First-principles data

Task: estimate the PET-OMat-S (machine-learned potential) result for BaSi7P10 (space group P1) (ε_biax = +1.6% in the (001) plane, all other strains zero).
Answer: energy difference ΔE with respect to the unstrained lattice 4.381 meV/atom and average in-plane stress (tensile positive) 2.029 GPa

Q: What does r²SCAN+rVV10 give for PbSnTe2 (space group R3m) (-2.4% uniaxial deformation along [1-100])?
A: The energy difference ΔE with respect to the unstrained lattice is 2.429 meV/atom and the uniaxial stress (tension positive) is -0.932 GPa.

Q: What does r²SCAN+D3(BJ) give for C10H6Se2 (space group P-1) ((001) biaxial strain, ε = +2%)?
A: The energy difference ΔE with respect to the unstrained lattice is 0.493 meV/atom and the average in-plane stress (tensile positive) is 0.339 GPa.

Task: estimate the GFN1-xTB (tight binding) result for ordered Si0.5Sn0.5 (space group P63mc) (ε_biax = -1.5% in the (0001) plane, all other strains zero).
Answer: energy difference ΔE with respect to the unstrained lattice 5.235 meV/atom and average in-plane stress (tensile positive) -1.999 GPa

Q: What does DFT (PBEsol) give for delta-TaNO ((001) biaxial strain, ε = +1.5%)?
A: The energy difference ΔE with respect to the unstrained lattice is 6.836 meV/atom and the average in-plane stress (tensile positive) is 5.665 GPa.

Task: estimate the PBEsol+D3(BJ) result for aluminum nitride (AlN) (space group R3m) (uniaxially strained by +1.6% along [0001], zero transverse strain).
Answer: energy difference ΔE with respect to the unstrained lattice 3.476 meV/atom and uniaxial stress (tension positive) 6.670 GPa

Q: What does CHGNet 0.3.0 (machine-learned potential) give for manganese aluminum (MnAl) (space group Pm-3m) (-0.75% uniaxial deformation along [111])?
A: The energy difference ΔE with respect to the unstrained lattice is 0.232 meV/atom and the uniaxial stress (tension positive) is -0.792 GPa.

Task: estimate the PET-OMat-S (machine-learned potential) result for BN (space group F-43m) (-2% biaxial strain in the (111) plane).
Answer: energy difference ΔE with respect to the unstrained lattice 15.59 meV/atom and average in-plane stress (tensile positive) -21.85 GPa

Task: estimate the MS-PBEl result for zinc aluminate spinel ((110) biaxial strain, ε = -1%).
Answer: energy difference ΔE with respect to the unstrained lattice 2.768 meV/atom and average in-plane stress (tensile positive) -4.184 GPa

Q: What does r2SCAN meta-GGA give for ordered Sn0.75Ge0.25O2 (space group Immm) ((001) biaxial strain, ε = -2.4%) (remark: doubtful: two programs disagree under PBEsol)?
A: The energy difference ΔE with respect to the unstrained lattice is 27.54 meV/atom.

Task: estimate the DFT (PBEsol) result for delafossite silver aluminate (space group R-3m) ((10-10) biaxial strain, ε = -0.75%).
Answer: energy difference ΔE with respect to the unstrained lattice 1.884 meV/atom and average in-plane stress (tensile positive) -3.365 GPa

Q: What does DFT-LDA give for ScAl3N4 (space group P3m1) (+0.5% biaxial strain in the (0001) plane)?
A: The energy difference ΔE with respect to the unstrained lattice is 0.566 meV/atom and the average in-plane stress (tensile positive) is 1.714 GPa.

Q: What does r2SCAN meta-GGA give for AgCu8 (space group I4/mmm) ((001) biaxial strain, ε = +1.6%) (remark: doubtful)?
A: The energy difference ΔE with respect to the unstrained lattice is 2.103 meV/atom.

Task: estimate the BLYP result for ordered IrPTe0.75S0.25 (space group R3) ((0001) biaxial strain, ε = +3%).
Answer: energy difference ΔE with respect to the unstrained lattice 22.73 meV/atom and average in-plane stress (tensile positive) 6.008 GPa

Q: What does PET-OMAD-S (machine-learned potential) give for gamma′-Pt3Al ((001) biaxial strain, ε = -2.4%)?
A: The energy difference ΔE with respect to the unstrained lattice is 17.17 meV/atom and the average in-plane stress (tensile positive) is -8.482 GPa.

Task: estimate the DFT-LDA result for ordered Ga0.5Al0.5P0.75Sb0.25 (space group R3m) (under +2.25% shear between [0001] and [1-100]).
Answer: energy difference ΔE with respect to the unstrained lattice 1.332 meV/atom and stress in shear 0.879 GPa

Q: What does SCAN give for In4P2BiSb (space group Pmm2) (-1.5% uniaxial deformation along [100])?
A: The energy difference ΔE with respect to the unstrained lattice is 1.917 meV/atom and the uniaxial stress (tension positive) is -1.131 GPa.

Task: estimate the SevenNet-l3i5 (machine-learned potential) result for tetragonal potassium niobate (+2% uniaxial deformation along [001]).
Answer: energy difference ΔE with respect to the unstrained lattice 1.144 meV/atom and uniaxial stress (tension positive) 1.218 GPa

Task: estimate the DFT (PBEsol) result for Bi2CN2O2 (space group P-3m1) ((10-10) biaxial strain, ε = -2.4%).
Answer: energy difference ΔE with respect to the unstrained lattice 8.936 meV/atom and average in-plane stress (tensile positive) -3.733 GPa

Task: estimate the DFT (PBEsol) result for alpha-SnS (space group Pnma) (-1.5% biaxial strain in the (001) plane) (remark: doubtful: it relaxed to a cell whose proportions differ from the given one's by over 8%).
Answer: energy difference ΔE with respect to the unstrained lattice 2.071 meV/atom and average in-plane stress (tensile positive) -0.898 GPa

Task: estimate the r2SCAN meta-GGA result for ordered GeS0.25Se0.25Te0.5 (space group R3m) ((0001) biaxial strain, ε = -1%).
Answer: energy difference ΔE with respect to the unstrained lattice 1.454 meV/atom and average in-plane stress (tensile positive) -0.920 GPa

Q: What does DFT (PBEsol) give for Ca4ZnO5 (space group I4) (under +1.8% shear between [001] and [110])?
A: The energy difference ΔE with respect to the unstrained lattice is 0.920 meV/atom and the stress in shear is 1.277 GPa.

Task: estimate the PET-OMat-S (machine-learned potential) result for In2GaNSb2 (space group P3m1) ((11-20) biaxial strain, ε = -1.5%).
Answer: energy difference ΔE with respect to the unstrained lattice 3.014 meV/atom and average in-plane stress (tensile positive) -1.223 GPa

Q: What does rev-vdW-DF2 give for 3R-WSe2 (space group R3m) (+1% biaxial strain in the (0001) plane)?
A: The energy difference ΔE with respect to the unstrained lattice is 2.426 meV/atom and the average in-plane stress (tensile positive) is 2.152 GPa.